Task: estimate the r2SCAN+SOC result for p-type transport in tetragonal yttrium orthoniobate (No. 88).
Answer: maximum S²σ/τ at 300 K 24 ×10¹⁰ W/(m K² s), maximum S²σ/τ at 600 K 36 ×10¹⁰ W/(m K² s) and maximum S²σ/τ at 900 K 38 ×10¹⁰ W/(m K² s)

Q: What does r2SCAN+SOC give for holes in Sc2GeO5 (C2/c) (remark: The holes are so heavy that they may hop rather than move in bands, which the calculation assumes)?
A: The maximum S²σ/τ at 300 K is 7.6 ×10¹⁰ W/(m K² s).

Task: estimate the r2SCAN+SOC result for p-type transport in monoclinic yttrium copper tin sulfide (YCuSnS3) (No. 11).
Answer: maximum S²σ/τ at 300 K 9.0 ×10¹⁰ W/(m K² s), maximum S²σ/τ at 600 K 23 ×10¹⁰ W/(m K² s) and maximum S²σ/τ at 900 K 35 ×10¹⁰ W/(m K² s)

Task: estimate the r2SCAN+SOC result for p-type transport in hexagonal intermetallic ErAgPb (No. 189) (remark: The undoped crystal's own electrons and holes change the coefficient by 10 μV/K or more up to 10²⁰ per cm³ at 300 K, up to 10²¹ at 600 K and up to 10²¹ at 900 K, and the second set's often at heavier doping and lower temperature too. Those values, of which some even have their sign reversed, hang on the overlap, and on giving electrons and holes the same relaxation time. r2SCAN can close a real gap. In the DFT code and without spin-orbit coupling, HSE06 gives these bands no gap).
Answer: maximum S²σ/τ at 300 K 3.9 ×10¹⁰ W/(m K² s), maximum S²σ/τ at 600 K 8.9 ×10¹⁰ W/(m K² s) and maximum S²σ/τ at 900 K 12 ×10¹⁰ W/(m K² s)

Q: What does HSE06+SOC give for mobile electrons in trigonal Ge3Te2Se (No. 156)?
A: The maximum S²σ/τ at 600 K is 120 ×10¹⁰ W/(m K² s).

Task: estimate the HSE06+SOC result for mobile electrons in hexagonal Ba3Sr3Sb2N2 (No. 194).
Answer: (S²σ/τ)_max at T = 300 K subject to abs(S) ≥ 100 μV/K 5.8 ×10¹⁰ W/(m K² s)

Q: What does r2SCAN+SOC give for p-type transport in orthorhombic Ag2HgGeO4 (No. 42) (remark: The undoped crystal's own electrons and holes change the coefficient by 10 μV/K or more up to 10²¹ per cm³ at 300 K, up to 10²¹ at 600 K and up to 10²¹ at 900 K, and the second set's often at heavier doping and lower temperature too. Those values, of which some even have their sign reversed, hang on the overlap, and on giving electrons and holes the same relaxation time. r2SCAN can close a real gap. HSE06 gives these bands a gap of 0.81 eV)?
A: The maximum S²σ/τ at 300 K is 7.0 ×10¹⁰ W/(m K² s), the maximum S²σ/τ at 600 K is 3.3 ×10¹⁰ W/(m K² s) and the maximum S²σ/τ at 900 K is 0.078 ×10¹⁰ W/(m K² s).

Task: estimate the HSE06+SOC result for mobile electrons in monoclinic lanthanum yttrium oxide (La3Y13O24) (No. 5).
Answer: maximum S²σ/τ at 300 K 3.0 ×10¹⁰ W/(m K² s), maximum S²σ/τ at 600 K 7.8 ×10¹⁰ W/(m K² s) and maximum S²σ/τ at 900 K 12 ×10¹⁰ W/(m K² s)

Task: estimate the r2SCAN+SOC result for mobile electrons in rhombohedral GaGeSe (No. 166) (remark: The undoped crystal's own electrons and holes change the coefficient by 10 μV/K or more up to 10¹⁸ per cm³ at 900 K, and the second set's often at heavier doping and lower temperature too. Those values hang on the gap, and on giving electrons and holes the same relaxation time. r2SCAN usually makes a gap too narrow. HSE06 gives these bands a gap of 0.98 eV).
Answer: (S²σ/τ)_max at T = 300 K subject to abs(S) ≥ 100 μV/K 1.2 ×10¹⁰ W/(m K² s) and (S²σ/τ)_max at T = 600 K subject to abs(S) ≥ 100 μV/K 30 ×10¹⁰ W/(m K² s)

Task: estimate the r2SCAN+SOC result for p-type transport in PbFCl-type terbium oxide chloride.
Answer: maximum S²σ/τ at 300 K 22 ×10¹⁰ W/(m K² s), maximum S²σ/τ at 600 K 52 ×10¹⁰ W/(m K² s) and maximum S²σ/τ at 900 K 69 ×10¹⁰ W/(m K² s)

Task: estimate the HSE06+SOC result for electrons in KCdCl3 (Pnma).
Answer: maximum S²σ/τ at 300 K 2.6 ×10¹⁰ W/(m K² s), maximum S²σ/τ at 600 K 7.3 ×10¹⁰ W/(m K² s) and maximum S²σ/τ at 900 K 12 ×10¹⁰ W/(m K² s)

Q: What does HSE06+SOC give for p-type transport in monoclinic CuMo2SbO8 (No. 15) (remark: The holes are so heavy that they may hop rather than move in bands, which the calculation assumes)?
A: The maximum S²σ/τ at 300 K is 3.9 ×10¹⁰ W/(m K² s), the maximum S²σ/τ at 600 K is 3.4 ×10¹⁰ W/(m K² s) and the maximum S²σ/τ at 900 K is 2.7 ×10¹⁰ W/(m K² s).

Q: What does HSE06+SOC give for p-type transport in monoclinic calcium gold fluoride (CaAu2F12) (No. 5) (remark: The holes are so heavy that they may hop rather than move in bands, which the calculation assumes)?
A: The maximum S²σ/τ at 300 K is 4.9 ×10¹⁰ W/(m K² s), the maximum S²σ/τ at 600 K is 3.9 ×10¹⁰ W/(m K² s) and the maximum S²σ/τ at 900 K is 3.1 ×10¹⁰ W/(m K² s).

Q: What does r2SCAN+SOC give for p-type transport in orthorhombic yttrium magnesium scandium sulfide (YMgScS4) (No. 74)?
A: The (S²σ/τ)_max at T = 300 K subject to abs(S) ≥ 100 μV/K is 12 ×10¹⁰ W/(m K² s).

Q: What does HSE06+SOC give for holes in SrSnF4 (P4/nmm)?
A: The maximum S²σ/τ at 300 K is 23 ×10¹⁰ W/(m K² s), the maximum S²σ/τ at 600 K is 36 ×10¹⁰ W/(m K² s) and the maximum S²σ/τ at 900 K is 43 ×10¹⁰ W/(m K² s).

Task: estimate the r2SCAN+SOC result for p-type transport in monoclinic Cu(C4H4N2)(SCN) (No. 4).
Answer: maximum S²σ/τ at 300 K 16 ×10¹⁰ W/(m K² s), maximum S²σ/τ at 600 K 28 ×10¹⁰ W/(m K² s) and maximum S²σ/τ at 900 K 33 ×10¹⁰ W/(m K² s)